1. triclinic neodymium borate, at 300 K: r²SCAN a-axis κph within one 100 nm crystallite 2.4 W/m·K, intragrain lattice thermal conductivity along b for a grain size of 100 nm 2.2 W/m·K, phonon thermal conductivity in the c direction inside one 100 nm grain 2.4 W/m·K
2. ZrSe₃/WSi₂N₄ bilayer: r2SCAN+rVV10 interlayer binding energy 18.35 meV/Å^2, separation between the two sheets 3.41 angstrom, interfacial dipole shift 0.088 eV
3. Au₆MnGe (I4/mmm): r²SCAN elastic stiffness C11 158 GPa, elastic stiffness C12 73.6 GPa, elastic stiffness C13 123 GPa, elastic stiffness C33 178 GPa, elastic stiffness C44 14.2 GPa, elastic stiffness C66 0.4 GPa
4. Ni₂TlSe₂ (I4/mmm): r²SCAN wavelength of the dip in reflectivity 620 nm, R at the reflectance dip 31 %
5. Sn₄Cu₄Ce₃ (Immm): r²SCAN unsigned on-site spin magnetic moment (Ce, w/ SOC) 0.95 μ_B
6. NaS3 (P21/c): r²SCAN E_hull 2 meV per atom, energy of cohesion 3.02 eV atom⁻¹, density 2.03 g/cc
7. CuAu-ordered copper aluminium disulphide: r²SCAN electron DOS mass mde 0.27 m₀, effective conduction band density of states (300 K) 3.5e+18 per cm³, energy distance from the lowest conduction band to the next 0.34 eV, effective mass (holes) 1.2 m₀, hole DOS mass mdh 2.1 m₀, effective valence band density of states (300 K) 7.8e+19 per cm³ [observed: CuAlS2 (I-42d): hole mass 1.1 m_e (single crystal, heavy holes, topmost valence band V1, from exciton translation mass 1.0-1.3, exciton reflectivity analysis)]
8. ordered InTe₀.₅Se₀.₅ (I4₁/amd): r2SCAN+rVV10 optical dielectric constant (real part, 633 nm) 4.9, imaginary dielectric function ε2(633 nm) 2.2
9. Na2SiO2(OH)2·5H2O (P21): r2SCAN+rVV10 main component Vzz of the EFG tensor at Si -2.82 ×10²¹ V/m², EFG asymmetry parameter η at the Si site 0.44
10. Dy₂O₂CN₂ (P3̄m1), holes: r2SCAN with spin–orbit coupling thermoelectric power at 900 K and a carrier density of 1e+18 cm⁻³ 840 μV K⁻¹, thermoelectric power at 900 K and a carrier density of 1e+19 cm⁻³ 641 μV K⁻¹, thermoelectric power at 900 K and a carrier density of 1e+20 cm⁻³ 443 μV K⁻¹, thermoelectric power at 900 K and a carrier density of 1e+21 cm⁻³ 246 μV K⁻¹
11. Tl2TiCl5 (Pmmm): r2SCAN+U+rVV10 average Tl Bader charge 0.80 e, average Ti Bader charge 1.92 e, average Cl Bader charge -0.70 e
12. Au₃La₄Ge(011) surface (Pmm2), La-terminated, with Au, Au, La, La and Ge beneath and, on the other side, La-terminated, with Au and Ge beneath: r²SCAN γ_avg 1.06 J/m2, directionally averaged mean tensile surface stress f 0.4 N/m
13. TiBa₄Sb₄ (P4₂/nmc), tantalum on the titanium site (TaTi): HSE (remark: further charges may be stable) transition level ε(+/0) measured from the VBM 1.06 eV, transition level ε(+/0) measured down from the CBM 0.03 eV
14. Au₃Sr₂Cs(010) surface (Cmcm): r²SCAN workfunction 1.48 eV
15. Ru₅IrTaTi (Pmm2): HSE computed VBM–CBM gap 0.00 eV
16. Mn₃Li₂O₇ (P1̄): r2SCAN+U average volume per atom 9.9 A^3/atom